Simulation summary

[r2SCAN meta-GGA] Zn4AsNCl2 [I-4, No. 82]: E(VB) − E(VB−1) = 0.00 eV
[r2SCAN meta-GGA] Ni2In-type BaH2: E(VB) − E(VB−1) = 0.27 eV